BaAu₃Si(100) (space group I4mm, tetragonal), 4.7 Å thick film by PBEsol → D(E) averaged from about 0.2 eV below to about 0.2 eV above E_F 0.581 states/eV per atom
Pb₂CrWO₆ (space group Fm3̄m, cubic) by PBEsol → D(E) averaged from about 0.2 eV below to about 0.2 eV above E_F 0.201 states/eV per atom, spin polarisation in the vicinity of the Fermi level -93.53 %, largest local magnetic moment (spin contribution) 2.300 Bohr magnetons
Ba₃Mg₂(110) (space group P4/mmm, tetragonal), 9.1 Å thick film by MS-PBEl → D(E) averaged from about 0.2 eV below to about 0.2 eV above E_F 1.282 states/eV per atom
HfMoS₃Te (space group P3m1, trigonal) by r2SCAN → D(E) averaged from about 0.2 eV below to about 0.2 eV above E_F 0.493 states/eV per atom
Hf₂RuRh(110) (space group P4/mmm, tetragonal), 9.1 Å thick film by PBEsol → D(E) averaged from about 0.2 eV below to about 0.2 eV above E_F 0.486 states/eV per atom
Ti₃Pt₂Ga (space group P4/mmm, tetragonal) by PBEsol → D(E) averaged from about 0.2 eV below to about 0.2 eV above E_F 0.970 states/eV per atom, Voigt–Reuss–Hill shear modulus 89.03 GPa, Hill Young's modulus E_H 229.2 GPa, elastic tensor component C11 300.1 GPa, elastic tensor component C12 108.9 GPa, elastic tensor component C13 130.3 GPa
Pt₄NiCu₅, (100)-oriented film, ~13 Å thick, indexed on the ordered crystal's axes by BLYP → D(E) averaged from about 0.2 eV below to about 0.2 eV above E_F 0.814 states/eV per atom, spin polarisation in the vicinity of the Fermi level -20.85 %, largest local magnetic moment (spin contribution) 0.592 Bohr magnetons
CuAgF₂ (space group Pmma, orthorhombic) by PBEsol → D(E) averaged from about 0.2 eV below to about 0.2 eV above E_F 0.739 states/eV per atom